Calculated properties

largely disordered CaRe/amorphous HfO₂ interface, with 7 interfacial O atoms per nm²
functional: r2SCAN with HSE06 band edges
remark: a learned potential made the glass; doubtful
hole barrier: 4.474 eV